DFT results

* rhombohedral CuPtF6 [R-3], under uniaxial strain of -1% in the [0001] direction: DFT (r2SCAN) minimum optical phonon frequency ω_min at the Γ point (imaginary modes negative) -1119 cm^-1
* tetragonal MgCu2GeSe4 [I-42m], under uniaxial strain of +1.5% in the [001] direction: DFT (r2SCAN) minimum optical phonon frequency ω_min at the Γ point (imaginary modes negative) 61.26 cm^-1
* trigonal K2ThBr6 [P-31m], under uniaxial strain of +2% in the [11-20] direction: HSE06+D3(BJ) minimum optical phonon frequency ω_min at the Γ point (imaginary modes negative) -27.79 cm^-1
* cubic TiPt2Al [Fm-3m], constrained to the TiCu2Al lattice: hybrid DFT (HSE06) minimum optical phonon frequency ω_min at the Γ point (imaginary modes negative) -57.54 cm^-1
* Mg3Zn2Se2Te3 [Imm2]: SevenNet-0 (machine-learned potential) minimum optical phonon frequency ω_min at the Γ point (imaginary modes negative) 36.89 cm^-1
* tetragonal MgTiN2 [I4_1/amd]: DFT (PBEsol) minimum optical phonon frequency ω_min at the Γ point (imaginary modes negative) -121.1 cm^-1
* rhombohedral CrGeF6 [R-3]: MACE-MPA-0 (machine-learned potential) (remark: doubtful: this method may have relaxed the cell to another structure than the given one) minimum optical phonon frequency ω_min at the Γ point (imaginary modes negative) 55.57 cm^-1
* tetragonal Cr2Mn3Al [P4/mmm], (001) in-plane biaxial strain of +3%: DFT (r2SCAN) (remark: doubtful) minimum optical phonon frequency ω_min at the Γ point (imaginary modes negative) 78.77 cm^-1